First-principles data

r²SCAN + spin-orbit coupling gives YTaFe2 (P4/mmm) a total spin magnetisation (μ₀M_spin) of 0.60 T.
r²SCAN + spin-orbit coupling gives Bi2MnF12 (P1) a total spin magnetisation (μ₀M_spin) of 0.17 T.
r²SCAN + spin-orbit coupling gives MoCo2Pt (I-4m2) a total spin magnetisation (μ₀M_spin) of 0.61 T.
r²SCAN + spin-orbit coupling gives Zr3Co8Cu (R3m) a total spin magnetisation (μ₀M_spin) of 0.70 T.
r²SCAN + spin-orbit coupling predicts that CrTiF6 (C2/m) has a total spin magnetisation (μ₀M_spin) of 0.44 T.
r²SCAN + spin-orbit coupling predicts that Fe3Co5 (Imm2) has a total spin magnetisation (μ₀M_spin) of 2.34 T.
r²SCAN + spin-orbit coupling predicts that FePd8Au2 (C2/m) has a total spin magnetisation (μ₀M_spin) of 0.40 T.
r²SCAN + spin-orbit coupling predicts that V12FeSn3 (Pmmm) has a total spin magnetisation (μ₀M_spin) of 0.08 T.
r²SCAN + spin-orbit coupling gives NbCrFe (Amm2) a total spin magnetisation (μ₀M_spin) of 0.12 T.
r²SCAN + spin-orbit coupling gives HfFe4B (P6/mmm) a total spin magnetisation (μ₀M_spin) of 1.29 T.
r²SCAN + spin-orbit coupling gives CoMn2Se4 (C2/m) a total spin magnetisation (μ₀M_spin) of 0.79 T.
r²SCAN + spin-orbit coupling gives VFeNi14 (P4/mmm) a total spin magnetisation (μ₀M_spin) of 0.74 T.
r²SCAN + spin-orbit coupling predicts that VCo2Ni2 (C2/m) has a total spin magnetisation (μ₀M_spin) of 0.77 T.
r²SCAN + spin-orbit coupling gives Mn2Fe (Cmcm) a total spin magnetisation (μ₀M_spin) of 0.70 T.
r²SCAN + spin-orbit coupling gives Li2CrVSe4 (P2/m) a total spin magnetisation (μ₀M_spin) of 0.39 T.
r²SCAN + spin-orbit coupling predicts that Fe2Co (I4/mmm) has a total spin magnetisation (μ₀M_spin) of 2.50 T. When Fe2Co (phase not stated) is measured, the saturation magnetisation is 2.43 T (298 K, saturation induction, approximate composition).